Computed values

RbLi2Br3 (rubidium lithium bromide) (Cmc2_1) by r2SCAN → cell volume V (24 atoms) 752.2 Å³
PdMnSb (palladium manganese antimonide) (I-4m2) by PBEsol (remark: not the ground state) → cell volume V 115.6 Å³, number of formula units Z 2, volume per atom 19.26 Å³
NbMo (Cmmm) by PBEsol → cell volume V 65.01 Å³, number of atoms in the cell 4, volume per atom 16.25 Å³
Zr4C2SbS (P-6m2) by r2SCAN → cell volume V (8 atoms) 134.2 Å³
HZO (P4/mmm) by SevenNet-0 (machine-learned potential) → cell volume V 66.78 Å³, number of atoms in the cell 6
intermetallic HfTiAg2 (Cmm2) by PET-OMat-S (machine-learned potential) → cell volume V (8 atoms) 147.4 Å³
NaCl-type potassium bromide by PBEsol → cell volume V 281.7 Å³, number of atoms in the cell 8
Mn7SbO12 (Cm) by PBE+U → cell volume V 439.2 Å³, number of formula units Z 2
Ba2TiF6 (Pbca) by r²SCAN+U → cell volume V 586.4 Å³, number of atoms in the cell 36
Sr2IrN2 (strontium iridium nitride) (I4/mmm) by PBEsol → cell volume V (10 atoms) 185.0 Å³
Sr2ZrGeO6 (Fm-3m) by MACE-MPA-0 (machine-learned potential) → cell volume V (Z = 4) 514.6 Å³, volume per atom 12.87 Å³
KCaH3 (potassium calcium hydride) (Pnma) by r²SCAN+rVV10 → cell volume V 345.8 Å³, number of formula units Z 4
monoclinic TlGaSe2 (C2/c) by BEEF-vdW → cell volume V (Z = 16) 1971 Å³, volume per atom 30.80 Å³
Be8BCl3F16 (Pmm2) by r2SCAN → cell volume V 532.3 Å³, number of atoms in the cell 28
LiV2O4 (lithium vanadium oxide) (R-3m) by r²SCAN+U → cell volume V (hexagonal axes, 42 atoms) 419.2 Å³
NaRb2TlF6 (sodium rubidium thallium fluoride) (R-3) by PBEsol → cell volume V (hexagonal axes, 30 atoms) 514.7 Å³
trirutile zinc tantalate by r²SCAN+rVV10 → cell volume V 204.8 Å³, number of formula units Z 2
BeGeSbP (Cc) by r2SCAN → cell volume V (16 atoms) 337.0 Å³
Nb2TiVS6O2 (C2/m) by r2SCAN → cell volume V (Z = 2) 419.2 Å³
Be2ZnH6 (beryllium zinc hydride) (C222) by PBEsol → cell volume V 174.0 Å³, number of formula units Z 2
PtSiO4 (P-1) by r2SCAN → cell volume V (72 atoms) 956.9 Å³
intermetallic BaRh2Mg3 (P6/mmm) by SevenNet-0 (machine-learned potential) (remark: doubtful: it relaxed to a cell whose proportions differ from the given one's by over 8%) → cell volume V (Z = 1) 134.4 Å³, volume per atom 22.41 Å³
GaSi3 (gallium silicide) (P-3m1) by r2SCAN → cell volume V (8 atoms) 164.3 Å³
Nd2Ni12P7 (neodymium nickel phosphide) (P-6) by r2SCAN → cell volume V 263.8 Å³, number of formula units Z 1
FrCsKLaI6 (F-43m) by SG4 → cell volume V (Z = 4) 2140 Å³, volume per atom 53.50 Å³
Cu2CdSiSSe3 (Cm) by PBEsol → cell volume V (Z = 2) 336.6 Å³
C14 TiMn2 by PBEsol → cell volume V 146.0 Å³, number of atoms in the cell 12, volume per atom 12.17 Å³
SnSi2O6 (C222) by rigid-ion Morse (force field) → cell volume V 302.5 Å³, number of atoms in the cell 18
Al5InSbAs4P (Cm) by SevenNet-0 (machine-learned potential) → cell volume V 596.1 Å³, number of atoms in the cell 24
Ba6PdPt2 (P-31m) by r²SCAN+rVV10 → cell volume V (9 atoms) 402.7 Å³
K2MnReF12 (potassium manganese rhenium fluoride) (R-3m) by r2SCAN → cell volume V (hexagonal axes) 685.3 Å³, number of formula units Z 3, volume per atom 14.28 Å³
Tl2GeCl5Br (I4mm) by B3PW91 → cell volume V (Z = 2) 524.9 Å³